Calculated properties

We ran r²SCAN+rVV10 on TiCe3K3S8 [R-3m, no. 166] and found that its average atomic basin volume of potassium from Bader analysis is 21.4 Å3, its average atomic basin volume of cerium from Bader analysis is 20.5 Å3, its average atomic basin volume of titanium from Bader analysis is 9.5 Å3 and its average atomic basin volume of sulfur from Bader analysis is 33.4 Å3.